Within DFT-r2SCAN, tetragonal Pd12SnBi3 (114) (space group P4/mmm) is found to have an adsorption energy E_ads of C at the r2SCAN level of 3.496 eV, an E_ads of CH3 (r2SCAN) of 1.01 eV and a difference in adsorption energy (C minus CH3) at the r2SCAN level of 2.48 eV. Within vdW-DF3-opt1, tetragonal Ca2ZrSiO6 (space group P4/mmm) (periodic 2/2 multilayer) is found to have a volume of 12 Å³/atom.